Simulation summary

At the r2SCAN+U level, triclinic Li5Cu3Ni2O10 [P-1, no. 2] shows a largest spin moment within a sphere of 0.79 μB.